Computed values

Ba3WN3 (P63/m)
functional: r2SCAN+rVV10
cell volume (Z = 2): 337.1 Å³
volume per atom: 24.08 Å³

MoW2AlN4 (No. 156)
functional: DFT (r2SCAN)
cell volume: 91.24 Å³
number of formula units Z: 1

TiIr2Ga (I4/mmm)
functional: hybrid DFT (HSE06)
cell volume (8 atoms): 113.6 Å³

Pd3PtGe4 (Pm)
functional: DFT-PBEsol
cell volume: 127.3 Å³
number of formula units Z: 1